Calculated properties

* silver(I) iodide (F-43m, No. 216), at the r2SCAN+rVV10 geometry: r2SCAN with spin-orbit coupling, by independent particles and with the shift to HSE06's gap, at long wavelengths n 2.15, linear birefringence 0.000 [measured: refractive index 2.22 (sphalerite, at 589 nm); AgI (iodyrite, P63mc): size of the birefringence 0.01 (single crystal, at 589 nm)]